According to r²SCAN, Cd2(AsO4)F in C2/c has an EFG tensor eigenvalue V_zz for As of 1.52 ×10²¹ V/m², an arsenic electric field gradient (EFG) asymmetry parameter of 0.75, a magnitude of e²qQ/h at the As site of 11.4 MHz, a highest zero-field quadrupole resonance frequency of the As nuclei of 6.22 MHz, an EFG tensor eigenvalue V_zz for F of 2.98 ×10²¹ V/m² and a fluorine electric field gradient (EFG) asymmetry parameter of 0.45.
According to r²SCAN, CaPt3Ga4 in P4/mmm has a 5d orbital population per Pt atom (occupied states) of 9.0, an occupied Pt 5d band center relative to the Fermi level of -3.76 eV, a 4s orbital population per Ga atom (occupied states) of 1.2, an occupied Ga 4s band center relative to the Fermi level of -6.87 eV, a 4p orbital population per Ga atom (occupied states) of 2.1 and an occupied Ga 4p band center relative to the Fermi level of -3.98 eV.
At the r2SCAN and HSE06 level, Eu(SCN)2 in C2/c shows a high-frequency dielectric constant of 3.64, an ε_ion of 2.86, an optical refractive index of 1.91, a linear birefringence of 0.351, a reflectivity below the band gap of 0.098 and an electronic contribution to the polarizability of 14.4 Å³ per formula unit.
At the r2SCAN+rVV10 level, V3B2(100) (P4/mbm) deposited on Cu2MgSiSe4(110) (Pmn21) (remark: this method failed a lab check: work of separation) shows a work of separation per unit area of 2.42 J/m2.
According to PBEsol, Hf2Ge in I4/mcm (remark: doubtful) has a density of states within about 0.4 eV of the Fermi energy of 0.443 states/eV per atom.
According to r²SCAN, FePt5 in Cmmm has an average volume per atom of 14.9 A^3/atom.
At the r2SCAN with HSE06 band edges level, Si on Ga's site in rhombohedral LaGaO3 in R-3c (in the growth that favours it most) (remark: further charges may be stable) shows a formation energy with the Fermi level at midgap of 0.43 eV.
According to r2SCAN + SOC, free holes in K2SrCr2O8 in R-3m has an absolute Seebeck coefficient S(T = 600 K) at doping level N = 1e+18 cm⁻³ of 765 μV K⁻¹, an absolute Seebeck coefficient S(T = 600 K) at doping level N = 1e+19 cm⁻³ of 567 μV K⁻¹, an absolute Seebeck coefficient S(T = 600 K) at doping level N = 1e+20 cm⁻³ of 370 μV K⁻¹ and an absolute Seebeck coefficient S(T = 600 K) at doping level N = 1e+21 cm⁻³ of 184 μV K⁻¹.